First-principles data

| Crystal | Space group | Theory | Equilibrium volume V_0 from ML force field relaxation only (no DFT relaxation) [Å3/atom] | E_f (MLIP energy and geometry, not DFT-relaxed) [eV per atom] | MLP-predicted formation energy with respect to competing phases for a structure relaxed by the MLP only, without DFT [meV per atom] |
|---|---|---|---|---|---|
| Re2AgB3 | P-3m1 | a learned potential, on a structure that the potential relaxed and DFT didn't | 10.78 | -0.267 | 43 |